Computed values

[PBE0] wurtzite AlN in P63mc, Mg on Al's site next to a vacancy of Al (remark: Mg_Al–v_Al(+2) can rearrange into a lower defect; the host may rearrange around Mg_Al–v_Al(+2); Mg_Al–v_Al can rearrange into a lower defect): metastable ε(+2/+1) − Ev = 0.77 eV
[r2SCAN] beta-Si3N4, complex of C on the Si site and P on the Si site (remark: C_Si–P_Si(-5) can rearrange into a lower defect; C_Si–P_Si(-5) has rearranged away from the named sites; the host may rearrange around C_Si–P_Si(-5); C_Si–P_Si(-5) may not be converged; some electrons of C_Si–P_Si(-5) may be the host's own): metastable ε(-4/-5) − Ev = 4.09 eV
[HSE06] zircon-type ZrSiO4, complex of Al on the Si site and N on the O site (remark: Al_Si–N_O(+4) has rearranged away from the named sites): metastable ε(+5/+4) − Ev = 0.31 eV, metastable Ec − ε(+5/+4) = 6.14 eV
[r2SCAN] InGaZnO4 in P2/m, No. 10, complex of N on the O site and a H interstitial defect, ordered alloy phase: metastable ε(+4/+3) − Ev = -0.51 eV
[r2SCAN] alpha-quartz SiO2, complex of F on the O site and the O vacancy (remark: F_O–v_O(+3) may not be converged): metastable ε(+3/+2) − Ev = 1.78 eV
[HSE06] theta-Al2O3 in C2/m, No. 12, complex of Mg on the Al site and the Al vacancy (remark: Mg_Al–v_Al can rearrange into a lower defect): metastable ε(0/-1) − Ev = 0.70 eV, metastable Ec − ε(0/-1) = 5.87 eV
[r2SCAN] m-ZrO2, complex of C on the O site and a H interstitial defect (remark: C_O–H_i(+7) may not be converged): metastable ε(+7/+6) − Ev = 2.11 eV
[r2SCAN] 3C-SiC in F-43m, No. 216, complex of O on the C site and O on the C site: metastable ε(+4/+3) − Ev = 0.71 eV, metastable ε(+3/+2) − Ev = -0.04 eV
[HSE06] HfZrO4 in Pc, F on O's site next to a vacancy of Zr, an ordered alloy (remark: F_O–v_Zr can rearrange into a lower defect): metastable ε(-1/-2) − Ev = 1.97 eV, metastable Ec − ε(-1/-2) = 3.61 eV, metastable ε(-2/-3) − Ev = 1.43 eV, metastable Ec − ε(-2/-3) = 4.15 eV
[HSE06] cubic GaAs, complex of S on the As site and Se on the As site (remark: the host may rearrange around S_As–Se_As(0)): metastable ε(+1/0) − Ev = 0.73 eV, metastable Ec − ε(+1/0) = 0.62 eV
[HSE06] monoclinic Ga2O3, complex of S on the O site and Si on the Ga site: metastable ε(+4/+3) − Ev = 0.36 eV, metastable Ec − ε(+4/+3) = 3.82 eV, metastable ε(+3/+2) − Ev = 1.72 eV, metastable Ec − ε(+3/+2) = 2.47 eV, metastable ε(+2/+1) − Ev = 0.65 eV, metastable Ec − ε(+2/+1) = 3.53 eV
[HSE06] monoclinic HfO2, complex of La on the Hf site and Sn on the Hf site: metastable ε(-1/-2) − Ev = 5.09 eV, metastable Ec − ε(-1/-2) = 0.60 eV, metastable ε(-2/-3) − Ev = 4.34 eV, metastable Ec − ε(-2/-3) = 1.35 eV
[r2SCAN] bixbyite In2O3 in Ia-3, No. 206, interstitial O: metastable ε(-1/-2) − Ev = 1.44 eV
[HSE06] wurtzite GaN in P6_3mc, No. 186, complex of As on the N site and B on the Ga site (remark: As_N–B_Ga(+4) may not be converged): metastable ε(+4/+3) − Ev = 0.67 eV, metastable Ec − ε(+4/+3) = 2.52 eV
[r2SCAN] diamond cubic Si in Fd-3m, Sn on Si's site next to interstitial Si: metastable ε(+2/+1) − Ev = 0.47 eV, metastable ε(+1/0) − Ev = 0.58 eV
[r2SCAN] cubic Y2O3, H interstitial defect: metastable ε(+1/0) − Ev = 4.14 eV, metastable ε(0/-1) − Ev = 1.19 eV
[HSE06] zinc-blende ZnS in F-43m, No. 216, complex of Al on the Zn site and the Zn vacancy (remark: the host may rearrange around Al_Zn–v_Zn(+1)): metastable ε(+1/0) − Ev = 0.67 eV, metastable Ec − ε(+1/0) = 2.70 eV
[HSE06] Cu2O in Pn-3m, Mg on Cu's site next to Mg on Cu's site: metastable ε(+2/+1) − Ev = 0.75 eV, metastable Ec − ε(+2/+1) = 1.28 eV
[r2SCAN] A-La2O3, complex of N on the O site and Sr on the La site (remark: the host may rearrange around N_O–Sr_La(+1); the host may rearrange around N_O–Sr_La(0)): metastable ε(+1/0) − Ev = 1.59 eV